Computed values

Formula, Symmetry, Theory, Energy below which phonons contribute half of the electrical resistivity at 77 K [meV]
Pr7Pt3, "P6_3mc, no. 186", DFT (r2SCAN), 7.2
Ta2CrB2, "P4/mbm, no. 127", DFT (r2SCAN), 19
zirconium silicon telluride, "P4/nmm, no. 129", PBEsol + SOC, 13
Sr2Ca2Mg, "I4/mmm, no. 139", DFT (r2SCAN), 8.9
Y3Mg3Pt2Cu, "P-62m, no. 189", DFT (r2SCAN), 11
ErPdAl, P-62m, DFT (r2SCAN), 10
YRu2Ge2, "I4/mmm, no. 139", DFT (r2SCAN), 13
Rh3Te8, R-3, DFT (r2SCAN), 11